Task: estimate the r²SCAN+rVV10 result for NiCl$_2$ (0001)/MnPS$_3$ (001).
Answer: separation work 0.26 J/m², shortest interatomic distance across the interface 3.67 Å and interface dipole barrier -0.03 eV

Task: estimate the revPBE+D3 result for NaCeP2Se6 (space group P21/c).
Answer: magnetic moment per atom 0.10 μ_B/atom

Task: estimate the optB88-vdW result for CaB$_6$ (space group Pm-3m).
Answer: ΔE$_f$ -0.45 eV atom⁻¹
Measurements on it find a formation enthalpy of -28.6 kcal/mol, or -0.177 eV/atom (298 K).

Q: What does r²SCAN+rVV10 with HSE06 band edges give for Ge incorporated on the As sublattice in BaAs$_2$ (space group Pc) (Wyckoff 2a (0.11, 0.49, 0.24), at the chemical potential limit that most favors the defect)?
A: The E$_f$(q = +1, E$_F$ = E$_{VBM}$) is 1.15 eV, the E$_f$(q = 0, E$_F$ = E$_{VBM}$) is 1.12 eV and the E$_f$(q = -1, E$_F$ = E$_{VBM}$) is 1.16 eV.

Q: What does r²SCAN shifted to the HSE06 gap give for PtAuF6 (space group C2/c)?
A: The static refractive index n(0) is 1.89, the ε$_{inf}$ is 3.57, the index of refraction at 589 nm is 2.39, the optical anisotropy Δn in the long-wavelength limit is 0.224, the birefringence at 589 nm is 0.670 and the energy at which direct absorption first reaches 1 per micrometre is 2.00 eV.

Q: What does r2SCAN meta-GGA give for WNiP(11-21) surface (space group P-62m)?
A: The O adsorption energy (r2SCAN) is -1.46 eV, the C adsorption energy (r2SCAN) is 1.37 eV and the r2SCAN adsorption energy of C relative to that of O is 2.822 eV.

Task: estimate the r2SCAN meta-GGA result for Sr$_{32}$V$_7$WN$_{32}$ (space group P1).
Answer: bulk modulus B 69 GPa

Q: What does r2SCAN meta-GGA give for Ba$_{20}$Ga$_5$Rh$_7$O$_{44}$ (space group Pm)?
A: The first-neighbor distance r(Ga–O) is 1.80 Å, the first-neighbor distance r(Rh–O) is 1.89 Å and the first-neighbor distance r(Ba–O) is 2.47 Å.

Q: What does r²SCAN+rVV10 give for CrGeOS (space group R3m)?
A: The DOS(E$_F$) is 0.30 per eV per atom.

Task: estimate the r2SCAN meta-GGA result for LiLaBiH (space group P4/nmm).
Answer: size of the La NMR quadrupolar coupling C$_Q$ 33.9 MHz, highest nuclear quadrupole resonance frequency of lanthanum 7.25 MHz, Bi-site V$_{zz}$ 12.6 ×10²¹ V/m², (V$_{xx}$ − V$_{yy}$)/V$_{zz}$ at the Bi site 0.00, size of the Bi NMR quadrupolar coupling C$_Q$ 128 MHz and highest nuclear quadrupole resonance frequency of bismuth 21.4 MHz

Task: estimate the r²SCAN with spin–orbit coupling result for electrons in AgIn5Se4S4 (space group P-42m) (remark: The undoped crystal's own electrons and holes change the coefficient by 10 μV/K or more up to 10¹⁸ per cm³ at 900 K, and the second set's often at heavier doping and lower temperature too. Those values hang on the gap, and on giving electrons and holes the same relaxation time. r2SCAN usually makes a gap too narrow. HSE06 gives these bands a gap of 1.21 eV).
Answer: thermoelectric power (TEP) at room temperature with doping of 1e+18 per cubic centimetre -266 μV/K, thermoelectric power (TEP) at room temperature with doping of 1e+19 per cubic centimetre -103 μV/K and thermoelectric power (TEP) at room temperature with doping of 1e+20 per cubic centimetre -29 μV/K

Q: What does r²SCAN+U+rVV10 give for CrI3 (space group R-3) (at 300 K)?
A: The phonon thermal conductivity in the a direction inside one 100 nm grain is 2.4 W/(m K), the κ$_L$ along b in a single 100 nm grain is 2.4 W/(m K) and the c-axis κ$_{ph}$ within one 100 nm crystallite is 0.43 W/(m K).

Q: What does r²SCAN+U give for Ca$_2$HfMoO$_6$ (space group P2$_1$/c)?
A: The magnetic moment per atom is 0.00 μ_B/atom.

Q: What does HSE06 hybrid DFT give for CsCuGeTe$_3$ (space group P4cc)?
A: The calculated minimum direct band gap is 1.42 eV, the ρ$_{calc}$ is 4.62 g/cm3 and the formation energy with respect to competing phases is 33 meV per atom.

Task: estimate the r2SCAN meta-GGA result for SrAg$_2$O$_2$ (space group I4$_1$/amd).
Answer: Pugh's ductility index (B/G) 3.54, P-wave velocity V$_P$ 3.94 km s⁻¹, transverse elastic wave velocity v$_t$ 1.79 km s⁻¹, Debye sound velocity v$_D$ 2.01 km s⁻¹, Debye temp. 235 K and κ$_{min}$ 0.64 W/(m K)

Q: What does r2SCAN meta-GGA give for Pd$_8$In$_2$As (space group P4/mmm) (remark: metallic, and in good metals electrons carry most of the heat)?
A: The κ$_e$ at room temperature (Wiedemann–Franz, PBEsol) is 62 W/(m K), the Pugh's ductility index (B/G) is 2.95, the P-wave velocity V$_P$ is 4.64 km s⁻¹, the transverse elastic wave velocity v$_t$ is 2.24 km s⁻¹, the Debye sound velocity v$_D$ is 2.52 km s⁻¹, the Debye temp. is 297 K and the κ$_{min}$ is 0.80 W/(m K).